Computed values

Q: What does r2SCAN give for Ca3YNi8 intermetallic in R3m?
A: The electrons per atom (filled shells, Y 4d) is 2.5, the band centre from the Fermi level (filled shells, Y 4d) is -2.50 eV, the electrons per atom (filled shells, Ni 3d) is 9.0 and the band centre from the Fermi level (filled shells, Ni 3d) is -1.75 eV.